## δ1-MoN
DFT-r2SCAN results
density ρ: 9.06 g/cc
signed distance to the hull of all other phases (positive above): 140 meV atom⁻¹
cohesive energy (E_coh): 5.62 eV/atom
density of states at the Fermi level: 0.53 per eV per atom
expt.: MoN (phase not stated): density = 9180 kg/m³, or 9.18 g/cm³

## delafossite CuAlO2 (space group R-3m), Cu on Al's site, in the growth that favours it most
r2SCAN with HSE06 band edges results
remark: further charges may be stable
E_form at the VBM (q = -1): 1.94 eV
E_form at the VBM (q = -2): 5.03 eV

## Y6RuBr10 (space group P-1)
r2SCAN+rVV10 results
net magnetization: 0.00 μ_B/atom

## RuBrCl5 (space group C2/c)
DFT-HSE06 results
theoretical band gap: 1.91 eV